Computed values

With r2SCAN with HSE06 band edges, we obtain for a F interstitial (F<sub>i</sub>) in cubic BaF<sub>2</sub> (remark: further charges may be stable) a unpaired electrons (charge 0) of 1 and a unpaired electrons (charge -1) of 0.00.